Simulation summary

| compound | space group | method | result |
|---|---|---|---|
| trigonal AlGa2P3 | P3m1, #156 | DFT-r2SCAN | volume of the unit cell (Z = 1) 123.4 Å³ |
| tetragonal Ca2S3SeSn2 | I4/mmm, #139 | B3PW91 | volume of the conventional unit cell 397.4 Å³; number of formula units Z 2 |